Simulation summary

[DFT (r2SCAN)] tetragonal Ni₄RbAs₃ (P4/mmm): per-atom electron population of the occupied Rb(4p) states = 6.0, occupied Rb 4p band center relative to the Fermi level = -12.19 eV, per-atom electron population of the occupied Ni(3d) states = 8.8, occupied Ni 3d band center relative to the Fermi level = -2.24 eV, per-atom electron population of the occupied As(4s) states = 1.7, occupied As 4s band center relative to the Fermi level = -11.69 eV
[DFT (r2SCAN)] tetragonal ZnIrLa₂C (P4/mmm): per-atom electron population of the occupied Zn(3d) states = 10, occupied Zn 3d band center relative to the Fermi level = -7.40 eV, per-atom electron population of the occupied C(2p) states = 3.2, occupied C 2p band center relative to the Fermi level = -3.80 eV
[DFT (r2SCAN)] hexagonal Ga₂PdHf₆ (P6̄2m): per-atom electron population of the occupied Hf(5d) states = 3.0, occupied Hf 5d band center relative to the Fermi level = -1.67 eV, per-atom electron population of the occupied Pd(4d) states = 9.0, occupied Pd 4d band center relative to the Fermi level = -4.49 eV, per-atom electron population of the occupied Ga(4s) states = 1.1, occupied Ga 4s band center relative to the Fermi level = -6.57 eV
[r2SCAN+rVV10] TlPbAcBr6 (P42nm): per-atom electron population of the occupied Tl(6s) states = 2.0, Tl 6s-band center vs. VBM (occupied states) = -3.25 eV, per-atom electron population of the occupied Tl(6p) states = 0.8, per-atom electron population of the occupied Pb(6s) states = 2.0, Pb 6s-band center vs. VBM (occupied states) = -6.60 eV, per-atom electron population of the occupied Pb(6p) states = 1.3
[DFT (r2SCAN)] orthorhombic InNi₂Dy₂ (Cmmm): per-atom electron population of the occupied Dy(5d) states = 2.2, occupied Dy 5d band center relative to the Fermi level = -2.31 eV, per-atom electron population of the occupied Ni(3d) states = 8.9, occupied Ni 3d band center relative to the Fermi level = -1.92 eV, per-atom electron population of the occupied In(5s) states = 1.2, occupied In 5s band center relative to the Fermi level = -5.73 eV
[DFT (r2SCAN)] monoclinic PtHf₂As (P2₁/m): per-atom electron population of the occupied As(4p) states = 3.8, occupied As 4p band center relative to the Fermi level = -4.50 eV
[r2SCAN+rVV10] monoclinic SnLiCsS₂ (C2/m): per-atom electron population of the occupied Cs(5p) states = 6.0, Cs 5p-band center vs. VBM (occupied states) = -8.59 eV, per-atom electron population of the occupied Sn(5s) states = 1.6, Sn 5s-band center vs. VBM (occupied states) = -5.72 eV, per-atom electron population of the occupied Sn(5p) states = 2.0, per-atom electron population of the occupied S(3p) states = 5.0
[DFT (r2SCAN)] Cs2KRuOF5 (I4mm): per-atom electron population of the occupied Cs(5p) states = 5.9, Cs 5p-band center vs. VBM (occupied states) = -7.89 eV, per-atom electron population of the occupied K(3p) states = 6.0, K 3p-band center vs. VBM (occupied states) = -12.89 eV, per-atom electron population of the occupied Ru(4d) states = 5.8, Ru 4d-band center vs. VBM (occupied states) = -3.15 eV
[DFT (r2SCAN)] tetragonal La₈Ge₅Te (I4̄): per-atom electron population of the occupied Ge(4p) states = 3.0, occupied Ge 4p band center relative to the Fermi level = -1.63 eV, per-atom electron population of the occupied Te(5s) states = 1.6, occupied Te 5s band center relative to the Fermi level = -12.15 eV, per-atom electron population of the occupied Te(5p) states = 4.3, occupied Te 5p band center relative to the Fermi level = -4.05 eV
[DFT (r2SCAN)] tetragonal NiYB₄ (I4/mmm): per-atom electron population of the occupied Y(4d) states = 1.9, occupied Y 4d band center relative to the Fermi level = -4.02 eV, per-atom electron population of the occupied Ni(3d) states = 8.7, occupied Ni 3d band center relative to the Fermi level = -2.77 eV, per-atom electron population of the occupied B(2p) states = 2.6, occupied B 2p band center relative to the Fermi level = -4.95 eV
[DFT (r2SCAN)] tetragonal PtPd₂Sb (P4/mmm): per-atom electron population of the occupied Sb(5p) states = 3.1, occupied Sb 5p band center relative to the Fermi level = -5.39 eV
[DFT (r2SCAN)] trigonal Pd₄Mg₂Sc₃ (P3̄m1): per-atom electron population of the occupied Sc(3d) states = 1.8, occupied Sc 3d band center relative to the Fermi level = -2.07 eV, per-atom electron population of the occupied Pd(4d) states = 9.4, occupied Pd 4d band center relative to the Fermi level = -3.49 eV
[DFT (r2SCAN)] ZrW14Mo (Cmmm): per-atom electron population of the occupied Zr(4d) states = 3.3, occupied Zr 4d band center relative to the Fermi level = -2.51 eV, per-atom electron population of the occupied W(5d) states = 4.9, occupied W 5d band center relative to the Fermi level = -2.99 eV, per-atom electron population of the occupied Mo(4d) states = 5.2, occupied Mo 4d band center relative to the Fermi level = -2.83 eV
[DFT (r2SCAN)] orthorhombic InZnPd (Cmcm): per-atom electron population of the occupied Pd(4d) states = 9.4, occupied Pd 4d band center relative to the Fermi level = -3.45 eV, per-atom electron population of the occupied Zn(3d) states = 10, occupied Zn 3d band center relative to the Fermi level = -7.60 eV, per-atom electron population of the occupied In(5s) states = 1.3, occupied In 5s band center relative to the Fermi level = -5.62 eV
[DFT (r2SCAN)] tetragonal BiZn₄Au₅ (P4/mmm): per-atom electron population of the occupied Au(5d) states = 9.8, occupied Au 5d band center relative to the Fermi level = -5.01 eV, per-atom electron population of the occupied Zn(3d) states = 10, occupied Zn 3d band center relative to the Fermi level = -7.93 eV, per-atom electron population of the occupied Bi(6s) states = 1.9, occupied Bi 6s band center relative to the Fermi level = -11.09 eV
[r2SCAN+rVV10] Rb2AgVSe4 (Fddd): per-atom electron population of the occupied Se(4p) states = 4.7, Se 4p-band center vs. VBM (occupied states) = -2.08 eV
[r2SCAN+rVV10] rhombohedral ZrY₃Li₃Te₈ (R3̄m): per-atom electron population of the occupied Y(4d) states = 1.9, per-atom electron population of the occupied Zr(4d) states = 2.6, per-atom electron population of the occupied Te(5s) states = 1.7, Te 5s-band center vs. VBM (occupied states) = -10.55 eV, per-atom electron population of the occupied Te(5p) states = 4.7, Te 5p-band center vs. VBM (occupied states) = -2.14 eV
[DFT (r2SCAN)] tetragonal Ga₃Cu₄Sr₂Ge (P4̄m2): per-atom electron population of the occupied Cu(3d) states = 9.7, occupied Cu 3d band center relative to the Fermi level = -3.28 eV, per-atom electron population of the occupied Ga(4s) states = 1.5, occupied Ga 4s band center relative to the Fermi level = -6.22 eV, per-atom electron population of the occupied Ga(4p) states = 2.7, occupied Ga 4p band center relative to the Fermi level = -2.40 eV
[DFT (r2SCAN)] tetragonal MnZnCu₂S₄ (I4̄2m): per-atom electron population of the occupied S(3p) states = 5.0, occupied S 3p band center relative to the Fermi level = -3.41 eV
[DFT (r2SCAN)] monoclinic Ga₃AuLa₃ (C2/m): per-atom electron population of the occupied La(5d) states = 2.0, occupied La 5d band center relative to the Fermi level = -1.81 eV, per-atom electron population of the occupied La(4f) states = 0.1, occupied La 4f band center relative to the Fermi level = -1.25 eV, per-atom electron population of the occupied Au(5d) states = 9.5, occupied Au 5d band center relative to the Fermi level = -4.87 eV
[DFT (r2SCAN)] rhombohedral Ti₈C₄O₃N (R3̄m): per-atom electron population of the occupied Ti(3d) states = 2.6, occupied Ti 3d band center relative to the Fermi level = -3.69 eV, per-atom electron population of the occupied C(2p) states = 3.4, occupied C 2p band center relative to the Fermi level = -4.00 eV, per-atom electron population of the occupied O(2p) states = 5.0, occupied O 2p band center relative to the Fermi level = -6.72 eV
[r2SCAN+U] monoclinic UGaCl₅ (C2/c): per-atom electron population of the occupied Cl(3p) states = 5.3, Cl 3p-band center vs. VBM (occupied states) = -2.48 eV
[DFT (r2SCAN)] tetragonal Au₃MgBa₂As₄ (P4̄m2): per-atom electron population of the occupied Ba(5p) states = 6.0, occupied Ba 5p band center relative to the Fermi level = -13.90 eV, per-atom electron population of the occupied Au(5d) states = 9.7, occupied Au 5d band center relative to the Fermi level = -4.87 eV, per-atom electron population of the occupied As(4s) states = 1.8, occupied As 4s band center relative to the Fermi level = -11.04 eV
[DFT (r2SCAN)] Ti2MoIn (P4/mmm): per-atom electron population of the occupied Ti(3d) states = 2.8, occupied Ti 3d band center relative to the Fermi level = -1.54 eV, per-atom electron population of the occupied Mo(4d) states = 5.4, occupied Mo 4d band center relative to the Fermi level = -1.82 eV, per-atom electron population of the occupied In(5s) states = 1.1, occupied In 5s band center relative to the Fermi level = -6.13 eV
[DFT (r2SCAN)] monoclinic W₂AcRbO₈ (C2/m): per-atom electron population of the occupied Rb(4p) states = 6.0, Rb 4p-band center vs. VBM (occupied states) = -8.46 eV, per-atom electron population of the occupied Ac(6d) states = 1.0, Ac 6d-band center vs. VBM (occupied states) = -2.84 eV, per-atom electron population of the occupied Ac(5f) states = 0.4, Ac 5f-band center vs. VBM (occupied states) = -2.17 eV
[r2SCAN+rVV10] orthorhombic Bi₂ZnCs₄ (C222₁): per-atom electron population of the occupied Cs(5p) states = 6.0, Cs 5p-band center vs. VBM (occupied states) = -9.90 eV, per-atom electron population of the occupied Zn(3d) states = 10, Zn 3d-band center vs. VBM (occupied states) = -7.03 eV, per-atom electron population of the occupied Bi(6s) states = 1.8, Bi 6s-band center vs. VBM (occupied states) = -9.84 eV
[r2SCAN+rVV10] monoclinic C₁₃H₈Br₃CuN₂O (Pc): per-atom electron population of the occupied N(2p) states = 3.8, N 2p-band center vs. VBM (occupied states) = -6.52 eV, per-atom electron population of the occupied H(1s) states = 0.6, H 1s-band center vs. VBM (occupied states) = -7.43 eV, per-atom electron population of the occupied Cu(3d) states = 9.8, Cu 3d-band center vs. VBM (occupied states) = -1.05 eV
[DFT (r2SCAN)] tetragonal PdMg₂Si₂ (P4/mbm): per-atom electron population of the occupied Pd(4d) states = 9.3, occupied Pd 4d band center relative to the Fermi level = -4.42 eV, per-atom electron population of the occupied Si(3p) states = 3.6, occupied Si 3p band center relative to the Fermi level = -3.88 eV
[DFT (r2SCAN)] Na3VO2S2 (Pbca): per-atom electron population of the occupied V(3d) states = 3.3, V 3d-band center vs. VBM (occupied states) = -3.08 eV, per-atom electron population of the occupied O(2p) states = 4.9, O 2p-band center vs. VBM (occupied states) = -2.94 eV, per-atom electron population of the occupied S(3p) states = 5.0, S 3p-band center vs. VBM (occupied states) = -1.11 eV
[DFT (r2SCAN)] matlockite (PbClF) (P4/nmm): per-atom electron population of the occupied Pb(6s) states = 1.9, Pb 6s-band center vs. VBM (occupied states) = -5.15 eV, per-atom electron population of the occupied Pb(6p) states = 0.8, Pb 6p-band center vs. VBM (occupied states) = -2.92 eV, per-atom electron population of the occupied Cl(3p) states = 5.5, Cl 3p-band center vs. VBM (occupied states) = -1.20 eV
[DFT (r2SCAN)] La2Mg3Cu2Al (Cm): per-atom electron population of the occupied Al(3p) states = 2.7, occupied Al 3p band center relative to the Fermi level = -2.23 eV
[r2SCAN+U] tetragonal Ti₂CeSr₂O₇ (I4/mmm): per-atom electron population of the occupied O(2p) states = 5.1, occupied O 2p band center relative to the Fermi level = -5.48 eV